Simulation summary

* calcite-type LuBO₃: r2SCAN meta-GGA unit cell volume (hexagonal axes, 30 atoms) 338.1 Å³, volume per atom 11.27 Å³
* CuFeSe2 (P-42m): r2SCAN meta-GGA unit cell volume (Z = 2) 171.3 Å³
* Ag₂InGaSe₄ (Ama2): PW91 unit cell volume 902.4 Å³, number of formula units Z 4
* W₂MoReS₈ (Pm): DFT-LDA unit cell volume (12 atoms) 206.0 Å³